| Compound | Symmetry | System | Theory | Remark | Result | lab value |
|---|---|---|---|---|---|---|
| amorphous (TiO$_2$)$_{0.649}$(La$_2$O$_3$)$_{0.216}$(Nb$_2$O$_5$)$_{0.135}$ | - | - | r2SCAN+rVV10 | a learned potential made the glass | density d 4.97 g/cm³ | - |
| ScBi3Se4Cl4 | Cm | - | r2SCAN+D3(BJ) | - | ρ$_{calc}$ 5.420 g/cm³; mean NN distance 2.736 Å; a 25.39 Å; cell length b 3.988 Å; lattice constant c 7.086 Å; interaxial angle β in the conventional cell 105.3 ° | - |
| rhombohedral Ag$_3$Mn$_3$VTe$_8$ | No. 166 | - | PBEsol | - | ρ$_{calc}$ 7.206 g/cm³; mean NN distance 2.764 Å; a 7.714 Å; lattice constant c 20.93 Å; mean radius of the first coordination shell around the tellurium site 2.816 Å | - |
| amorphous P$_{13}$Te$_{78}$Se$_9$ | - | - | r2SCAN+rVV10 | a learned potential made the glass | volumetric mass density 5.378 g/cm³; E-modulus 19.311 GPa; mean coordination 2.350; mean bond distance 2.714 Å; formation energy per atom 0.126 eV atom⁻¹ | - |
| tetragonal CaLaPt | No. 123 | - | r2SCAN | - | ρ$_{calc}$ 6.22 g/cm³; formation energy with respect to competing phases 8 meV atom⁻¹; cohesion energy 4.78 eV atom⁻¹; Fermi-level density of states 0.69 per eV per atom | - |
| NbFe$_x$Rh$_{1-x}$P (x = 0.75) | No. 62 | substitutionally disordered alloy | r2SCAN | - | ρ$_{calc}$ 8.17 g/cm³; excess volume relative to Vegard's law 0.1 % | - |
| monoclinic LaFeSnO$_5$ | No. 4 | - | r2SCAN+U+rVV10 | - | ρ$_{calc}$ 6.25 g/cm³; formation energy with respect to competing phases 45 meV atom⁻¹ | - |
| monoclinic Y$_2$MgZrO$_6$ | No. 14 | - | r2SCAN | - | ρ$_{calc}$ 5.30 g/cm³; formation energy with respect to competing phases 51 meV atom⁻¹; cohesion energy 6.89 eV atom⁻¹ | - |
| YF3 | P-3c1 | - | r2SCAN | - | ρ$_{calc}$ 5.28 g/cm³; formation energy with respect to competing phases 27 meV atom⁻¹; cohesion energy 6.15 eV atom⁻¹ | YF3 (Pnma): density = 5.069 g/cm³, cohesive energy = 6.14 eV per atom (heats of formation) |
| tetragonal CaZn$_2$Al$_2$ | No. 139 | - | r2SCAN+rVV10 | - | ρ$_{calc}$ 3.97 g/cm³; formation energy with respect to competing phases -34 meV atom⁻¹; cohesion energy 2.94 eV atom⁻¹; Fermi-level density of states 0.34 per eV per atom | - |
| Y3O | R-3c | - | r2SCAN | - | ρ$_{calc}$ 5.04 g/cm³; formation energy with respect to competing phases 99 meV atom⁻¹; cohesion energy 5.31 eV atom⁻¹; Fermi-level density of states 0.81 per eV per atom | - |
| trigonal Ni$_2$CuAl$_3$ | No. 164 | - | PBEsol | - | ρ$_{calc}$ 6.016 g/cm³; mean NN distance 2.478 Å; a 4.082 Å; lattice constant c 5.011 Å; mean Ni-site bond distance (CN = 8) 2.498 Å | - |
| amorphous Si$_{21}$As$_{46}$Se$_{33}$ | - | - | r2SCAN+rVV10 | a learned potential made the glass | volumetric mass density 3.943 g/cm³; E-modulus 20.195 GPa; mean coordination 2.883; mean bond distance 2.393 Å; formation energy per atom -0.113 eV atom⁻¹ | - |
| tetragonal Sc$_2$Sb | No. 129 | - | r2SCAN | - | ρ$_{calc}$ 5.04 g/cm³; formation energy with respect to competing phases -31 meV atom⁻¹; cohesion energy 4.43 eV atom⁻¹; Fermi-level density of states 0.62 per eV per atom | - |
| Tb4FeCr3O12 | P2/m | - | r2SCAN+rVV10 | - | ρ$_{calc}$ 8.01 g/cm³; formation energy with respect to competing phases 84 meV atom⁻¹ | - |
| orthorhombic InAlO$_3$ | No. 31 | - | HSE06 | - | ρ$_{calc}$ 3.763 g/cm³; mean NN distance 1.782 Å; a 3.206 Å; cell length b 4.996 Å; lattice constant c 10.46 Å; mean In-site bond distance (CN = 4) 2.026 Å | - |